Calculated properties

We ran PBEsol on TlAuCdS2 in P2/c and found that its theoretical E_gap is 0.61 eV. When MgBeSe2 in I-42d is calculated with r²SCAN+rVV10, the theoretical E_gap is 3.17 eV.